First-principles data

K2CuP (space group Cmcm) by r2SCAN+rVV10 => bulk over shear modulus 2.12, longitudinal sound speed 4.00 km/s, transverse sound speed 2.16 km/s, mean sound speed 2.41 km/s, Debye temperature 244 K, minimum lattice thermal conductivity 0.54 W/(m K)
monoclinic CrWY₂Si₂C (space group Cm, No. 8) by r2SCAN (remark: metallic, and in good metals electrons carry most of the heat) => bulk over shear modulus 1.57, longitudinal sound speed 6.03 km/s, transverse sound speed 3.54 km/s, mean sound speed 3.92 km/s, Debye temperature 455 K, minimum lattice thermal conductivity 1.1 W/(m K)
orthorhombic AlGa₃La₄ (space group Pmm2, No. 25) by r2SCAN (remark: metallic, and in good metals electrons carry most of the heat) => bulk over shear modulus 2.21, longitudinal sound speed 3.61 km/s, transverse sound speed 1.92 km/s, mean sound speed 2.14 km/s, Debye temperature 209 K, minimum lattice thermal conductivity 0.44 W/(m K)
HoMn2Si2 (space group I4/mmm) by r2SCAN (remark: metallic, and in good metals electrons carry most of the heat) => bulk over shear modulus 1.46, longitudinal sound speed 5.98 km/s, transverse sound speed 3.57 km/s, mean sound speed 3.96 km/s, Debye temperature 471 K, minimum lattice thermal conductivity 1.2 W/(m K)
tetragonal AlCu₂LaSi (space group P4/nmm, No. 129) by r2SCAN (remark: metallic, and in good metals electrons carry most of the heat) => bulk over shear modulus 1.61, longitudinal sound speed 5.59 km/s, transverse sound speed 3.26 km/s, mean sound speed 3.61 km/s, Debye temperature 412 K, minimum lattice thermal conductivity 0.99 W/(m K)
Y2CuZn (space group P4/mmm) by r2SCAN (remark: metallic, and in good metals electrons carry most of the heat) => bulk over shear modulus 1.97, longitudinal sound speed 4.45 km/s, transverse sound speed 2.45 km/s, mean sound speed 2.73 km/s, Debye temperature 291 K, minimum lattice thermal conductivity 0.67 W/(m K)
monoclinic InNa₅S₄ (space group P2₁/m, No. 11) by r2SCAN => bulk over shear modulus 2.31, longitudinal sound speed 4.07 km/s, transverse sound speed 2.13 km/s, mean sound speed 2.38 km/s, Debye temperature 249 K, minimum lattice thermal conductivity 0.57 W/(m K)
tetragonal Pt₆IrFe (space group I4/mmm, No. 139) by r2SCAN (remark: metallic, and in good metals electrons carry most of the heat) => bulk over shear modulus 2.53, longitudinal sound speed 4.55 km/s, transverse sound speed 2.31 km/s, mean sound speed 2.59 km/s, Debye temperature 314 K, minimum lattice thermal conductivity 0.85 W/(m K)
orthorhombic SrP₈N₁₄ (space group Cmcm, No. 63) by r2SCAN => bulk over shear modulus 1.72, longitudinal sound speed 8.53 km/s, transverse sound speed 4.88 km/s, mean sound speed 5.42 km/s, Debye temperature 710 K, minimum lattice thermal conductivity 2.0 W/(m K)
cubic PtNi₄Hf (space group F4̄3m, No. 216) by r2SCAN (remark: metallic, and in good metals electrons carry most of the heat) => bulk over shear modulus 2.08, longitudinal sound speed 5.25 km/s, transverse sound speed 2.84 km/s, mean sound speed 3.17 km/s, Debye temperature 406 K, minimum lattice thermal conductivity 1.1 W/(m K)
tetragonal Mg₂SeS (space group I4̄2d, No. 122) by r2SCAN => bulk over shear modulus 2.82, longitudinal sound speed 5.44 km/s, transverse sound speed 2.67 km/s, mean sound speed 3.00 km/s, Debye temperature 308 K, minimum lattice thermal conductivity 0.71 W/(m K)
orthorhombic AuWNb₂ (space group Cmmm, No. 65) by r2SCAN (remark: metallic, and in good metals electrons carry most of the heat) => bulk over shear modulus 3.66, longitudinal sound speed 4.59 km/s, transverse sound speed 2.05 km/s, mean sound speed 2.32 km/s, Debye temperature 268 K, minimum lattice thermal conductivity 0.73 W/(m K)